Computed values

Formula  Space group  Case  experiment  Functional  Result
ErCl3  P63/m  -  ErCl3 (monoclinic, C2/m): density 3.77 g/cm³ (298 K, X-ray density)  DFT-r2SCAN  theoretical density 4.47 g/cm3; ΔE vs. competing phases 46 meV/atom
HgCdSe$_2$  P3m1  -  -  DFT-r2SCAN  theoretical density 6.70 g/cm3; ΔE vs. competing phases 9 meV/atom
LuAcS$_3$  Pnma  -  -  DFT-r2SCAN  theoretical density 6.90 g/cm3; ΔE vs. competing phases 32 meV/atom; crystal binding energy relative to isolated atoms 5.79 eV atom⁻¹
Er$_2$Rh$_3$Zn  P-3m1  -  -  DFT-r2SCAN  theoretical density 11.46 g/cm3; ΔE vs. competing phases 33 meV/atom; density of states at the Fermi level 0.22 per eV per atom
Pt3Cd  Cmmm  -  -  DFT-r2SCAN  theoretical density 18.10 g/cm3; ΔE vs. competing phases -12 meV/atom; crystal binding energy relative to isolated atoms 4.77 eV atom⁻¹; density of states at the Fermi level 0.80 per eV per atom
SrIrP  P213  -  -  DFT-r2SCAN  theoretical density 8.10 g/cm3; ΔE vs. competing phases -147 meV/atom; crystal binding energy relative to isolated atoms 5.23 eV atom⁻¹; density of states at the Fermi level 0.21 per eV per atom
Sr$_3$Y$_2$Pd$_5$  P4/mmm  -  -  DFT (LDA)  theoretical density 7.33 g/cm3; density of states at the Fermi level 0.45 per eV per atom
TlAg$_3$O$_4$  Fm-3m  -  -  DFT-r2SCAN  theoretical density 7.86 g/cm3; ΔE vs. competing phases 112 meV/atom; crystal binding energy relative to isolated atoms 3.00 eV atom⁻¹; density of states at the Fermi level 0.33 per eV per atom
Hf$_2$TcOs  Fm-3m  -  -  DFT-r2SCAN  theoretical density 15.69 g/cm3; crystal binding energy relative to isolated atoms 7.45 eV atom⁻¹; density of states at the Fermi level 0.71 per eV per atom
CaPdP  P-6m2  -  -  DFT-r2SCAN  theoretical density 4.95 g/cm3; ΔE vs. competing phases 11 meV/atom; crystal binding energy relative to isolated atoms 4.31 eV atom⁻¹; density of states at the Fermi level 0.42 per eV per atom
LaNi$_3$Al$_5$  P4mm  -  -  DFT-PBE  theoretical density 5.17 g/cm3; ΔE vs. competing phases 48 meV/atom; crystal binding energy relative to isolated atoms 4.54 eV atom⁻¹; density of states at the Fermi level 0.48 per eV per atom
NiSn$_2$  P-3m1  -  -  DFT-PBEsol  theoretical density 8.267 g/cm3; average distance from each atom to its closest neighbor 2.575 angstrom; unit cell dimension a 3.432 angstrom; c-axis length 5.832 angstrom; mean distance between the tin site and the 3 closest atoms 2.575 angstrom
NiMo$_2$O$_6$  P4$_2$/mnm  -  -  r2SCAN+U  theoretical density 5.83 g/cm3
zinc-blende ZnS  -  -3% isotropic strain within the (001) plane  unstrained ZnS (α, cubic, F-43m): density 4.09 g/cm³ (293 K)  DFT-PBEsol  theoretical density 4.334 g/cm3; average distance from each atom to its closest neighbor 2.300 angstrom; smallest first-neighbour distance of zinc 2.300 angstrom; distance from Zn to its farthest first-shell neighbor 2.300 angstrom
K2NaPuF8  I4/mmm  -  -  DFT-r2SCAN  theoretical density 4.44 g/cm3; ΔE vs. competing phases 16 meV/atom; crystal binding energy relative to isolated atoms 4.39 eV atom⁻¹
Ba  Fm-3m  -  Ba (Im-3m): cohesive energy 179.5 kJ/mol; Ba (bcc, Im-3m): density 3.6 g/cm³  DFT-r2SCAN  theoretical density 3.40 g/cm3; ΔE vs. competing phases 34 meV/atom; crystal binding energy relative to isolated atoms 2.00 eV atom⁻¹
MgZnAl4O8  F-43m  -  -  DFT-PBEsol  theoretical density 4.067 g/cm3; average distance from each atom to its closest neighbor 1.923 angstrom; unit cell dimension a 8.102 angstrom; average bond length from Mg to its 4 closest atoms 1.944 angstrom; average bond length from Zn to its 4 closest atoms 1.951 angstrom
ZrGeSb  P4/nmm  -  -  DFT-r2SCAN  theoretical density 7.45 g/cm3; density of states at the Fermi level 0.32 per eV per atom
K$_3$NaO  P6$_3$/mmc  -  -  r2SCAN+rVV10  theoretical density 1.20 g/cm3; crystal binding energy relative to isolated atoms 2.03 eV atom⁻¹
potassium diiodoaurate (KAuI$_2$)  I4/mcm  -  -  DFT-r2SCAN  theoretical density 5.05 g/cm3; crystal binding energy relative to isolated atoms 2.57 eV atom⁻¹
Rh$_2$MoO$_6$  P4$_2$/mnm  -  -  DFT-r2SCAN  theoretical density 6.85 g/cm3; ΔE vs. competing phases -13 meV/atom; crystal binding energy relative to isolated atoms 5.16 eV atom⁻¹
NaNbN2  I-42d  -  -  r2SCAN+rVV10  theoretical density 3.88 g/cm3; ΔE vs. competing phases 47 meV/atom; crystal binding energy relative to isolated atoms 5.36 eV atom⁻¹
U$_3$ZrN$_4$Se$_2$  P-3m1  -  -  DFT-r2SCAN  theoretical density 9.71 g/cm3; ΔE vs. competing phases 25 meV/atom; crystal binding energy relative to isolated atoms 6.44 eV atom⁻¹; density of states at the Fermi level 0.50 per eV per atom
Fe$_2$CoPd  Fm-3m  -  -  DFT-r2SCAN  theoretical density 8.97 g/cm3; ΔE vs. competing phases 169 meV/atom; crystal binding energy relative to isolated atoms 4.55 eV atom⁻¹; density of states at the Fermi level 1.28 per eV per atom